First-principles data

Pd6AlPb in Amm2
functional: PET-OMat-S (machine-learned potential)
volume of the conventional unit cell: 776.0 Å³
number of atoms in the cell: 48

zinc mercury sulfide ZnHgS₂ in P-4m2, #115
functional: GGA-PBEsol
volume of the unit cell: 88.60 Å³
number of formula units Z: 1
volume per atom: 22.15 Å³

sodium oxide NaO₃ in Imm2, #44
functional: GGA-PBE
unit-cell volume (8 atoms): 114.1 Å³

copper iron oxide CuFe₂O₄ in Fd-3m, #227
functional: GGA-PBEsol
cell volume: 522.5 Å³
number of atoms in the cell: 56

NbAu₂ intermetallic in I4/mmm, #139
functional: BLYP
conventional cell volume (6 atoms): 113.2 Å³
volume per atom: 18.86 Å³

V₃Bi₂ intermetallic in R-3m, #166
functional: r²SCAN
volume of the unit cell (hexagonal axes): 574.0 Å³
number of atoms in the cell: 30
volume per atom: 19.13 Å³

rubidium mercury tin selenide Rb₂HgSnSe₄ in I-42m, #121
functional: r2SCAN+rVV10
conventional cell volume (16 atoms): 480.0 Å³

scandium titanium nitride Sc₂TiN₂ in Immm, #71
functional: PET-OMat-S (machine-learned potential)
unit-cell volume: 131.4 Å³
number of atoms in the cell: 10

Sr2HfSe4 in Pbca
functional: r2SCAN+rVV10
unit-cell volume (Z = 4): 815.1 Å³

CaTiP2O8 in C2/m
functional: r²SCAN
unit-cell volume: 292.4 Å³
number of atoms in the cell: 24

zinc-blende ScN
functional: LDA
cell volume V: 110.8 Å³
number of atoms in the cell: 8

BaSn₅ intermetallic in P6/mmm, #191
functional: GGA-PBE
unit-cell volume: 185.0 Å³
number of formula units Z: 1

SnSi2 in P6/mmm
functional: PET-OMAD-S (machine-learned potential)
remark: doubtful: it relaxed to a cell whose proportions differ from the given one's by over 8%
cell volume: 58.36 Å³
number of formula units Z: 1
volume per atom: 19.45 Å³

PbCu6MnW8O32 in C2
functional: r2SCAN+U
conventional cell volume (96 atoms): 1097 Å³
volume per atom: 11.43 Å³

AgBiOTe in P4/nmm
functional: SevenNet-l3i5 (machine-learned potential)
cell volume (Z = 2): 174.3 Å³

Ge3STe2 in Cm
functional: GGA-PBEsol
conventional cell volume (12 atoms): 287.1 Å³

LiBCl4 in I-4
functional: r²SCAN
cell volume V (12 atoms): 280.6 Å³

lithium copper silicide LiCu₃Si in R3m, #160
functional: r²SCAN
unit cell volume (hexagonal axes, Z = 3): 174.6 Å³
volume per atom: 11.64 Å³

Rh2CoAl in Fm-3m
functional: r²SCAN
volume of the conventional unit cell (16 atoms): 207.8 Å³

GaAlB₂Sb₄ in Amm2, #38
functional: OFR2
unit cell volume: 370.9 Å³
number of atoms in the cell: 16
volume per atom: 23.18 Å³

Co2SiGe3 in Pn-3m
functional: GGA-PBEsol
volume of the conventional unit cell: 168.3 Å³
number of atoms in the cell: 12

CaMgIn₂Al intermetallic in I-4m2, #119
functional: GGA-PBEsol
volume of the conventional unit cell: 244.8 Å³
number of formula units Z: 2
volume per atom: 24.48 Å³

Zn2In2GaGe in P1
functional: HSE
remark: doubtful: this method may have relaxed the cell to another structure than the given one
cell volume V (6 atoms): 122.6 Å³
volume per atom: 20.44 Å³

cesium potassium lead fluoride CsKPbF₆ in P3m1, #156
functional: HISS
unit-cell volume (Z = 1): 169.3 Å³